DFT results

potassium silver indium selenide K2AgIn3Se6 [C2/c, No. 15] by vdW-DF2 → heat of formation -0.79 eV/atom
ErCrO3 [Pnma], at 300 K by r²SCAN+U → cutoff frequency for 50% of the phonon heat transport 64 1/cm, cutoff frequency for 90% of the phonon heat transport 251 1/cm